crystal & symmetry & system & theory & frequency of the lowest Γ-point optical mode (negative values denote imaginary frequencies) [1/cm] \\
\hline
SrMg3SnN4 & Cm & +2.25% biaxial strain in the (001) plane, other dimensions held & DFT-PBEsol & 47.35 \\